Computed values

Calculations on NaPb2PuO6 [R3] with HSE06 yield a calculated band gap of 2.42 eV.

With r²SCAN + spin-orbit coupling, we obtain for free holes in SrCaZnSbP [Cmc21] (remark: The undoped crystal's own electrons and holes change the coefficient by 10 μV/K or more up to 10¹⁸ per cm³ at 600 K and up to 10¹⁹ at 900 K, and the second set's often at heavier doping and lower temperature too. Those values hang on the gap, and on giving electrons and holes the same relaxation time. r2SCAN usually makes a gap too narrow. HSE06 gives these bands a gap of 0.61 eV) a peak relaxation-time-normalized power factor at 300 K of 2.9 ×10¹⁰ W/(m K² s), a peak relaxation-time-normalized power factor at 600 K of 8.0 ×10¹⁰ W/(m K² s) and a peak relaxation-time-normalized power factor at 900 K of 14 ×10¹⁰ W/(m K² s).

With r²SCAN, we obtain for the Re(Hf) defect in HfSiO4 glass (average over sites, Fermi level at the valence band maximum, relative to Re and Hf metals, both hcp) (remark: the same calculation in HSE06 failed its lab check; a learned potential made the glass) a defect formation energy (q = +3) of 3.69 eV, a defect formation energy (q = +2) of 4.26 eV, a defect formation energy (q = +1) of 5.79 eV, a defect formation energy (q = 0) of 7.92 eV and a defect formation energy (q = -1) of 11.17 eV.

With PBEsol, we obtain for Ag2CuAl [P4mm] a Debye temperature derived from elastic moduli of 282.6 K.

With r²SCAN, we obtain for Y2GaSi2 [Immm] a real relative permittivity (n² − k²) at 633 nm of 3.1 and an imaginary dielectric function ε2(633 nm) of 21.

Calculations on C12H10Eu2O16 [P-1] with r²SCAN+rVV10 yield a pressure derivative of the band gap of 52.4 meV/GPa, a calculated band-gap deformation potential dE_g/d ln V of -1.88 eV, a calculated direct band gap deformation potential ∂Eg,dir/∂ln V of -2.02 eV, a volume scaling exponent of the magnetic moment of 0.08 and an inverse volume compressibility of 36.0 GPa.

With r²SCAN+rVV10, we obtain for La8SbP3Te4 [R-3m] a reflectivity at 450 nm of 28 %, a reflectivity at 550 nm of 28 %, a reflectivity at 633 nm of 23 % and a reflectivity at 650 nm of 22 %.

Calculations on the Pd(Ge) defect in PdGeSeS2 [C2/m] with r²SCAN+rVV10 with HSE06 band edges yield a free-to-bound emission linewidth at 300 K (electron capture in charge state 0) of 0.25 eV.

Calculations on the Al(Zn)–Al(Zn) center in ZnTe [F-43m] with HSE06 yield a trap level Et − Ev (+2/0) of 1.74 eV and a trap depth Ec − Et (+2/0) of 0.50 eV.

Calculations on Th6RuTe2 [P-62m] with r²SCAN+rVV10 yield a reflectivity at 450 nm of 56 %, a reflectivity at 550 nm of 67 %, a reflectivity at 633 nm of 72 % and a reflectivity at 650 nm of 72 %.

With r²SCAN, we obtain for Na3Th2NpN6 [C2/m] a dNN(Np–N) of 2.14 angstrom, a dNN(Th–N) of 2.43 angstrom and a dNN(Na–N) of 2.56 angstrom.

With r²SCAN+rVV10, we obtain for C9H15GdO12 [Cc] a stiffness coefficient c44 of 23.2 GPa, a stiffness coefficient c55 of 24.6 GPa, a stiffness coefficient c66 of 22.2 GPa, a stiffness coefficient c15 of 17.8 GPa, a stiffness coefficient c25 of 3.9 GPa and a stiffness coefficient c35 of 24.0 GPa.

With r²SCAN+rVV10, we obtain for BaYCuSe3 [Cmcm] (calculated at 600 K) a median group velocity of heat-carrying phonons along the direction of highest thermal conductivity of 1.7 km/s and a median lifetime of heat-carrying phonons along the direction of highest thermal conductivity of 4.4 ps.

Calculations on Ca2Os2Ge2C [C2/m] (+1.2% [010]/[001] shear strain) with r²SCAN yield a lowest Γ-point phonon frequency excluding acoustic modes (imaginary reported as negative) of 104.8 cm-1.

With r²SCAN, we obtain for HfRh2IrB [P4/mmm] (remark: metallic, and in good metals electrons carry most of the heat) a Pugh's ratio B/G of 2.25, a longitudinal speed of sound of 5.39 km/s, a S-wave velocity VS of 2.84 km/s, a Debye sound velocity vD of 3.18 km/s, a Debye temperature of 394 K and a lower limit of lattice thermal conductivity of 1.1 W/m·K.

With r²SCAN, we obtain for a (100)-oriented surface of RbVO3 [Pbcm] (top layer Rb, then O) an onset of empty surface states below the bulk CB edge of 0.33 eV and an isotropic surface stress f (tensile positive) of -0.8 N/m.

With r²SCAN+rVV10 shifted to the HSE06 gap, we obtain for Cs2PaNp2S6 [C2/m] a long-wavelength limit of the optical refractive index n∞ of 2.25, an electronic dielectric constant of 5.06, a n at 589 nm of 2.48, a double refraction at long wavelengths of 0.347, a birefringence at 589 nm of 0.746 and a direct absorption edge (α = 1 μm⁻¹) of 1.95 eV.

Calculations on NbRuAs [P-62m] with r²SCAN yield a μ_Nb of 0.23 μB and a μ_Ru of 0.14 μB.

With HSE06 + spin-orbit coupling, we obtain for conduction-band electrons in AgHg2GaS4 [I-42m] a Seebeck coefficient α for a doping density of 1e+18/cm³ at 600 K of -326 uV/K, a Seebeck coefficient α for a doping density of 1e+19/cm³ at 600 K of -149 uV/K and a Seebeck coefficient α for a doping density of 1e+20/cm³ at 600 K of -47 uV/K.

Calculations on Ag5Au2Sn [Pbam] with r²SCAN yield a resistivity × MFP, worst axis of 14.3 ×10⁻¹⁶ Ω m².

Calculations on RhPtAu2 [P4mm] with r²SCAN yield a Drude plasma frequency of 4.69 eV, an RMS Fermi velocity of 4.65 ×10⁵ m/s, a figure of merit ρ0λ of 12.0 ×10⁻¹⁶ Ω m², a min. plasma freq. of 4.18 eV, an ωp,max of 4.92 eV and a ρ × λ (best axis) of 10.1 ×10⁻¹⁶ Ω m².

With r²SCAN+rVV10, we obtain for Sb2Te(0001)/LaMg2(111) a W_sep of 1.61 J m-2, a shortest interatomic distance across the interface of 2.98 angstrom and a Φ(Sb2Te) − Φ(LaMg2) of 0.88 eV.

With r²SCAN, we obtain for Zr6Nb2O17 [C2] a mean atomic volume of 10.8 Å3/atom.

Calculations on the v(N)[0] defect in TaMoN [P4/nmm] (N-rich growth conditions) with r²SCAN yield a formation energy of the unrelaxed defect of 3.48 eV and a change in net magnetic moment of 0.0 μB.

Calculations on KTl2AlF6 [Fm-3m] with r²SCAN yield a pressure derivative of the band gap of -7.7 meV/GPa, a calculated band-gap deformation potential dE_g/d ln V of 0.38 eV, a calculated direct band gap deformation potential ∂Eg,dir/∂ln V of 0.38 eV and an inverse volume compressibility of 48.9 GPa.

With r²SCAN + spin-orbit coupling, we obtain for conduction-band electrons in TlTbSe2 [R-3m] a peak relaxation-time-normalized power factor at 300 K of 29 ×10¹⁰ W/(m K² s), a peak relaxation-time-normalized power factor at 600 K of 74 ×10¹⁰ W/(m K² s) and a peak relaxation-time-normalized power factor at 900 K of 110 ×10¹⁰ W/(m K² s).

Calculations on ErBi2O4Br [P4/mmm] with r²SCAN + spin-orbit coupling yield an undoped a-axis Seebeck coefficient at 900 K of -649 uV/K and a Seebeck coefficient along c at zero doping and T = 900 K of -181 uV/K.

With r²SCAN+rVV10, we obtain for Ba2YInSe5 [Cmc21] a Ba a-axis RMS displacement at 298 K of 0.096 angstrom, an rms displacement u_rms of Ba along [010] at T = 298 K of 0.113 angstrom, a root mean square atomic displacement (Ba, ∥ c, 298 K) of 0.113 angstrom, an Y a-axis RMS displacement at 298 K of 0.091 angstrom, an rms displacement u_rms of Y along [010] at T = 298 K of 0.102 angstrom and a root mean square atomic displacement (Y, ∥ c, 298 K) of 0.101 angstrom.

Calculations on C2H12F6N2Si [Pnnm] with r²SCAN+rVV10 yield a F_vib(50 K) of 212 meV atom⁻¹, a F_vib(100 K) of 211 meV atom⁻¹, a F_vib(200 K) of 204 meV atom⁻¹, a F_vib(298 K) of 192 meV atom⁻¹, a F_vib(600 K) of 136 meV atom⁻¹ and a F_vib(1000 K) of 23 meV atom⁻¹.

Calculations on Sr2Pt4GaSi3 [P-4m2] with r²SCAN yield a Pt 5d orbital occupancy per atom of 9.1, a band center ε_5d − EF of occupied Pt states of -3.98 eV, a Ga 4s orbital occupancy per atom of 1.3, a band center ε_4s − EF of occupied Ga states of -6.72 eV, a Ga 4p orbital occupancy per atom of 2.3 and a band center ε_4p − EF of occupied Ga states of -3.55 eV.

With r²SCAN, we obtain for Mg3Rh3Ge [R-3m] a volume-normalized absorption cross section of a small nanosphere in water (400–700 nm) of 18 μm²/μm³ and a volume-normalized absorption cross section of a small nanosphere in water (700–1350 nm) of 4.5 μm²/μm³.

Calculations on Ca5Y3S8 [R-3m] with r²SCAN yield an unscreened free-carrier plasma energy ħω_p of 4.06 eV, a lowest principal unscreened plasma frequency of 3.75 eV, a lowest plasmon energy of 1.95 eV, a width of the transparency window above the plasmon of 2.05 eV, a solar absorptance of an opaque sample of 55 % and a visible light transmittance of a 10 nm film of 92 %.